{"compound": "hexagonal BiCa", "space_group": "P6₃/mmc, no. 194", "system": "biaxially strained by +0.8% in the (0001) plane", "method": "DFT (LDA)", "density of states N(E) averaged over approximately E_F ± 0.2 eV [states/eV per atom]": 0.333, "average electron speed at the Fermi level [10⁵ m/s]": 7.709, "mean in-plane normal stress in the tension-positive convention [GPa]": 0.698}
{"compound": "Pt2Sb", "space_group": "Pnma", "system": "(012) surface", "method": "DFT (r2SCAN)", "E_surf [J/m²]": 0.63}
{"compound": "double perovskite OsMgBa₂O₆", "method": "DFT (r2SCAN)", "μ_Os [μB]": 0.89, "μ_O [μB]": 0.08}
{"compound": "Li(110) deposited on CaF₂(111)", "method": "r²SCAN+rVV10", "equilibrium interface separation d_eq [Å]": 2.19}
{"compound": "MoCr4Pt", "space_group": "F-43m", "system": "Mn substituting for Cr, 1 in 16", "method": "optB88-vdW", "density of states N(E) averaged over approximately E_F ± 0.4 eV [states/eV per atom]": 0.974}
{"compound": "CoP2", "space_group": "P21/c", "method": "HSE06 with spin–orbit coupling", "electrical conductivity per relaxation time σ/τ of the undoped material at 600 K [×10¹⁸ per Ω m s]": 0.0087, "electrical conductivity per relaxation time σ/τ of the undoped material at 900 K [×10¹⁸ per Ω m s]": 0.22}
{"compound": "orthorhombic CoNiCuSe₄", "space_group": "Imma, no. 74", "method": "DFT (r2SCAN)", "volume dependence of the magnetic moment, ∂ln m/∂ln V": 4.45, "bulk modulus (K) [GPa]": 96.6}
{"compound": "jarosite-type NaV₃S₂O₁₄H₆", "method": "r²SCAN with spin–orbit coupling", "spin contribution to the magnetization [T]": 0.27}
{"compound": "cubic GaSr₂PO₆", "space_group": "Fm-3m, no. 225", "method": "AM05", "effective mass of electrons [m_0]": 0.24}
{"compound": "rhombohedral CaSbF₆", "space_group": "R-3, no. 148", "method": "DFT (r2SCAN)", "mean Bader basin volume V_Bader of Ca [Å³]": 12.1, "mean Bader basin volume V_Bader of Sb [Å³]": 11.5, "mean Bader basin volume V_Bader of F [Å³]": 18.0}
{"compound": "orthorhombic Sn₇Ni₂La₃", "space_group": "Cmmm, no. 65", "method": "DFT (r2SCAN)", "unscreened plasma frequency [eV]": 2.79, "v_F,rms [×10⁵ m/s]": 4.45, "ρ_0 × λ [×10⁻¹⁶ Ω m²]": 31.0, "minimum unscreened plasma frequency [eV]": 1.82, "ω_p,max [eV]": 3.20, "product of bulk resistivity and mean free path (ρ_0λ) along the optimal axis [×10⁻¹⁶ Ω m²]": 23.5}
{"compound": "monoclinic LiCu₂BP₂O₁₀H₂", "space_group": "C2/c, no. 15", "method": "hybrid DFT (HSE06)", "calculated smallest direct band-gap energy E_g,dir [eV]": 4.26}